DFT results

r²SCAN+rVV10 with HSE06 band edges gives the 2D heterostructure SnS2/MoSi2N4 an electron barrier from the lower sheet into the upper of -1.34 eV.

LDA gives open-framework Si (Si24) (Cmcm) (-1% biaxial strain in the (010) plane) a lowest optical phonon at the zone centre (negative if imaginary) of 50.81 cm⁻¹.

r²SCAN predicts that Ga4PBi3 (R3m) has a volume of 28.9 Å³ per atom.

rVV10 predicts that trigonal Sn4SiS4Se6 (P3m1) (remark: without LO-TO splitting) has a highest zone-center phonon of 405 cm⁻¹.